Computed values

Compound & Symmetry & Method & Theoretical band gap [eV] & measured \\
\hline
hexagonal GaN & - & r²SCAN & 2.3 & band gap = 3.4 eV (hexagonal) \\
Sr$_{4}$Ir$_{4}$Ga$_{2}$SiGe & I4mm & HSE & 0.0 & - \\